DFT results

r2SCAN run on WAs2 (tungsten diarsenide) (space group Cmc2_1), -1.5% [001] uniaxial strain finished: mean density of states in a window of roughly ±0.2 eV centred on EF = 0.185 states/eV per atom, strain-induced change in total energy = 2.757 meV per atom, uniaxial stress (tension positive) = -3.399 GPa
r²SCAN+rVV10 run on C13H19NO2 (space group Cc) finished: electron effective mass m* = 3.90 mₑ
r²SCAN with spin–orbit coupling run on Ir2TaScSb2 (space group Pmn2_1), hole carriers (remark: The undoped crystal's own electrons and holes change the coefficient by 10 μV/K or more up to 10¹⁹ per cm³ at 900 K, and the second set's often at heavier doping and lower temperature too. Those values hang on the gap, and on giving electrons and holes the same relaxation time. HSE06 gives these bands a gap of 1.12 eV) finished: 300 K Seebeck coefficient when doped to 1e+18 carriers per cubic centimeter = 492 μV/K, 300 K Seebeck coefficient when doped to 1e+19 carriers per cubic centimeter = 298 μV/K, 300 K Seebeck coefficient when doped to 1e+20 carriers per cubic centimeter = 122 μV/K, 300 K Seebeck coefficient when doped to 1e+21 carriers per cubic centimeter = 28 μV/K
r2SCAN run on ordered Ag2Se0.5S0.5 (space group P4mm) finished: elastic stiffness C11 = 63.8 GPa, elastic stiffness C12 = 21.0 GPa, elastic stiffness C13 = 13.4 GPa, elastic stiffness C33 = 26.2 GPa, elastic stiffness C44 = 2.7 GPa, elastic stiffness C66 = 29.2 GPa
r2SCAN run on Ni3GeO8 (space group R-3m) finished: formation energy per atom = -1.06 eV atom⁻¹
r²SCAN+U+rVV10 run on CsCr(NH3)6(ClO4)2Cl2 (space group R-3) finished: electron effective mass m* = 17.00 mₑ
r2SCAN run on Ag2BaGe2(112) surface (space group I4/mmm), Ge termination above BaAg2 finished: workfunction = 3.65 eV
r²SCAN+rVV10 run on interface between Os (0001) and PbWO4 (101) (remark: this method failed a lab check: a work of adhesion's change between two substrates) finished: interfacial cleavage energy = 0.84 J/m^2, W_adh (upper limit 2 × metal surface energy) = 0.84 J/m^2, equilibrium wetting angle θeq = 140 deg
r2SCAN run on Pt2Ca2Sr (space group P4/mbm) finished: formation energy per atom = -0.81 eV atom⁻¹
r2SCAN run on Hg2Mg2SSe3 (space group R3m) finished: formation energy per atom = -0.87 eV atom⁻¹
r²SCAN+U run on CoAgF5 (space group C2/m) finished: hole eff. mass (2° from c) = 1.9 mₑ, b-axis hole effective mass = 2.2 mₑ, effective mass of holes at 2° to the bc-plane normal = 3.4 mₑ
PBEsol run on InScO3 (space group Pnma) finished: formation energy per atom = -2.50 eV atom⁻¹